- AuSeO3 in P-1, #2: DFT-HSE06 calculated minimum direct energy gap 1.69 eV, calculated fundamental gap including spin–orbit effects 1.30 eV, calculated min. direct gap (incl. SOC) 1.64 eV
- Nb6RhSb in Pm-3, #200: DFT-r2SCAN L* (CIELAB colour) 85, CIE 1976 a* coordinate 1, b* coordinate in CIELAB colour space 4, CIELAB chroma C* 4
- MoBr2F2 in Cmce, #64: r2SCAN+U+rVV10 crystallographic density Dx 4.19 g/cm3, formation energy with respect to competing phases 109 meV per atom
- CsLaSnBr6 in P312, #149: r2SCAN+rVV10 shifted to the HSE06 gap ordinary-ray index of refraction at a wavelength of 589 nm 1.93, refractive index nc at 589 nm 1.88
- AlNbO4 in F-43m, #216, phosphorus replacing oxygen, 1 of 16 replaced: AM05 net μ_spin per cell 1 μ_B
- Pd6Ag5Te in Immm: DFT-r2SCAN unscreened Drude plasma energy 4.07 eV, lowest principal unscreened plasma frequency 3.70 eV, localised surface plasmon Q factor (−ε1/ε2) for 633 nm light 0.48, total solar absorptance of an opaque surface 37 %, luminous transmittance of a 10 nm thick film 30 %, hyperbolic bandwidth 0.00 eV
- NbNiB in C2/m, #12: DFT-r2SCAN real part of the dielectric constant at a wavelength of 633 nm 3.8, imaginary relative permittivity (2nk) at 633 nm 21
- Ba3Hf2O7 in I4/mmm, #139: r2SCAN0 electronic part of the relative permittivity (εel) 3.79, minimum optical phonon frequency at q = 0 66 cm-1, highest zone-centre phonon wavenumber with the longitudinal-optical (LO) correction 707 cm-1
- Sc2Al2GeO8 in C2/m, #12: MACE-MPA-0+D3(BJ) (machine-learned potential) bulk elastic modulus 157 GPa
- Sc3GaAlN5 in I4mm, #107: DFT-PBEsol lowest zone-center optical phonon frequency (negative if imaginary) 91.50 cm-1
- Mg4SnN4 in P-1, #2, 119Sn Mössbauer parameters: DFT-r2SCAN δIS (Sn, rel. to CaSnO3 or SnO2) 0.90 mm/s, Mössbauer quadrupole splitting of tin 1.08 mm/s, Vzz(Sn) -12.7 ×10²¹ V/m², asymmetry parameter of the electric field gradient at Sn 0.41
- Ca2AgZn3 in Cm, #8: DFT-r2SCAN L* (CIELAB colour) 87, CIE 1976 a* coordinate -3, b* coordinate in CIELAB colour space 5, CIELAB chroma C* 5
- TiRuAl5 in P4/mmm, #123: rMS-RPBEl atomic volume 16.3 Å^3/atom
- C4H4N4O2 in Pccn, #56: r2SCAN+rVV10 atomic volume 10.0 Å^3/atom
- Cu2Cd2O5 in P4_2/m, #84: DFT-r2SCAN (remark: the magnetic order is undecided) highest magnetic moment on any atom 0.30 μ_B, μ_0M_s 0.06 T, absolute value of the spin polarization at EF 66 %, lowest energy among non-FM spin configurations, referenced to FM 1 meV per magnetic atom
- Ca2NiPdZn in Imm2: DFT-r2SCAN energy below which phonons contribute half of the electrical resistivity at 77 K 12 meV
- Ti2Ni2Au in P4/mbm: DFT-r2SCAN Fermi-level density of states g(EF) in the presence of SOC 0.49 per eV per atom
- Zr4AgZn5 in P4/mmm, #123: DFT-r2SCAN average interband ε₂ between 800 and 2500 nm 42
- Rb3CeEr2S6 in C2/m: DFT-HSE06 (remark: 4f levels left out) calculated minimum direct energy gap 2.97 eV
- KCm2F8 in C2/m, #12: DFT-r2SCAN plasma energy ħω_p 0.60 eV, Fermi-surface rms average of vF 0.53 ×10⁵ m/s, ρ0 × λ 84.0 ×10⁻¹⁶ Ω m², smallest principal plasma frequency 0.31 eV, largest principal value of ωp 0.94 eV, ρλ product along the best axis 39.4 ×10⁻¹⁶ Ω m²
- PbAl2O4 in Ama2, at 300 K: DFT-r2SCAN lattice thermal conductivity κL 2.3 W/(m·K), isotopically pure lattice thermal conductivity 2.3 W/(m·K), κL at 100 nm grain size 2.1 W/(m·K), lattice contribution to the thermal diffusivity 1.1 mm²/s, CV/V 2.06 MJ/(m³ K), heat-capacity-weighted mean anharmonic linewidth relative to frequency (%) 2.8
- Ho2O2Se in P-3m1: DFT-r2SCAN (remark: without LO-TO splitting) ω_max(Γ) 477 cm-1
- CaPdCuGa in R3m: DFT-r2SCAN L* (CIELAB colour) 82, CIE 1976 a* coordinate 5, b* coordinate in CIELAB colour space 16, CIELAB chroma C* 16
- C14H4S12 in P-1, at 2 GPa: r2SCAN+D3(BJ) calculated E_gap 0.93 eV
- ZnAl2Se4 in R-3m: r2SCAN+D3(BJ) direction-averaged hole mass mh (harmonic mean) 0.685 m₀
- Zn3BeTe4 in R3m, #160: r2SCAN+rVV10 crystallographic density Dx 5.56 g/cm3, formation energy with respect to competing phases 20 meV per atom, cohesive energy 2.86 eV/atom
- LaYRh4In2 in P-6m2, #187: DFT-r2SCAN rhodium 4d occupation number per atom 8.5, normalized first moment of the occupied Rh 4d projected density of states about EF -1.96 eV, indium 5s occupation number per atom 1.2, normalized first moment of the occupied In 5s projected density of states about EF -6.05 eV, indium 5p occupation number per atom 1.9, normalized first moment of the occupied In 5p projected density of states about EF -2.89 eV
- HfAgAuZn in F-43m, #216: DFT-r2SCAN absorption cross section per particle volume (C_abs/V) for a small sphere immersed in water, 400 to 700 nm 17 μm²/μm³, absorption cross section per particle volume (C_abs/V) for a small sphere immersed in water, 700 to 1350 nm 5.2 μm²/μm³
- Hf0.54Zr0.2Y0.15Si0.11O1.065N0.573 glass: r2SCAN+rVV10 (remark: a learned potential made the glass) high-frequency dielectric constant 5.20, static dielectric constant 21.5
- MoCuNi2 in Pmm2, #25: DFT-HSE06 (remark: doubtful: it includes the strain energy of another functional's geometry) E_f 0.25 eV/atom
- Ge2Sb2Se5 in P-3m1, #164: rev-vdW-DF2 total magnetic moment per atom 0.00 μ_B/atom
- Sc2CoNi in Amm2, #38: DFT-r2SCAN Vzz(Co) 3.37 ×10²¹ V/m², asymmetry parameter of the electric field gradient at Co 0.99, Co quadrupolar coupling constant CQ (absolute value) 34.2 MHz, highest zero-field quadrupole resonance frequency of the Co nuclei 6.56 MHz, Vzz(Ni) 2.22 ×10²¹ V/m², asymmetry parameter of the electric field gradient at Ni 0.16